Computed values

Crystal & Space group & Case & Functional & Result \\
\hline
cubic STO & - & -1% uniaxial deformation along [001] & PET-OMAD-S (machine-learned potential) & E$_{strain}$ 1.098 meV per atom; stress along the uniaxial loading direction (positive for tension) -3.019 GPa \\
zincblende boron phosphide & F$\bar{4}$3m & +1% axial strain along [111] at fixed cross-section & PBE+D3(BJ) & E$_{strain}$ 1.459 meV per atom; stress along the uniaxial loading direction (positive for tension) 4.201 GPa \\
zincblende cadmium telluride & - & under biaxial strain of +1% in the (001) plane, other dimensions fixed & bond-order (force field) & E$_{strain}$ 1.698 meV per atom; average in-plane stress (tensile positive) 0.782 GPa \\
9R lithium metal & R$\bar{3}$m & [11$\bar{2}$0]–[0001] shear strain: +1.12% & PET-OMat-S (machine-learned potential) & E$_{strain}$ 0.050 meV per atom; σ$_{shear}$ 0.044 GPa \\